r2SCAN run on LaNiRuGe2 (I-4m2) finished: volume of the unit cell = 181.0 Å³, number of atoms in the cell = 10